Simulation summary

r²SCAN+rVV10 predicts that the (001) facet of orthorhombic Pr2USe5 (Pnma) (outermost layer Se, subsurface 3 Se) (remark: 4f moments left out) has a magnetic moment within the atomic spheres of the uppermost U atoms of 1.92 Bohr magnetons. r²SCAN+U predicts that the (01-1) facet of triclinic Na2Ni(SeO4)2·2H2O (P-1) (outermost layer Na, subsurface H) has a magnetic moment within the atomic spheres of the uppermost Ni atoms of 1.72 Bohr magnetons. DFT (r2SCAN) gives the (100) facet of tetragonal Mn3CoAl4 (P4/mmm) (outermost layer half a plane of Al, subsurface Mn3Co) a magnetic moment within the atomic spheres of the uppermost Co atoms of 0.97 Bohr magnetons. r²SCAN+U gives the (10-10) surface of SrZnNiF6 (P-31c) (ending in 4 F over ZnNi) a magnetic moment within the atomic spheres of the uppermost Ni atoms of 1.66 Bohr magnetons.